At the DFT-PBEsol level, orthorhombic Sn3GeO8 in #71 shows a unit cell volume of 276.3 Å³ and a number of formula units Z of 2.
According to PET-OMAD-S (machine-learned potential), tetragonal YRu2P2 in #139 has a conventional cell volume (10 atoms) of 152.3 Å³.